Simulation summary

We ran r2SCAN meta-GGA on LiCa3 [Pm-3m] (remark: doubtful: it includes the strain energy of another functional's geometry) and found that its ΔE_mix vs. Fm-3m Ca and Fm-3m Li is 57.49 meV atom⁻¹.